formula	symmetry	method	result
3R-tungsten disulfide	R3m, no. 160	rev-vdW-DF2	unit-cell volume (hexagonal axes) 161.8 Å³; number of formula units Z 3; volume per atom 17.98 Å³
low cristobalite (silica)	-	MACE-MPA-0 (machine-learned potential)	unit cell volume (Z = 4) 186.0 Å³
LaNbSe4	I-42m	r2SCAN+rVV10	volume of the conventional unit cell 356.9 Å³; number of atoms in the cell 12
MgHfAg4	Cmmm, no. 65	DFT-PBEsol	unit-cell volume 210.5 Å³; number of formula units Z 2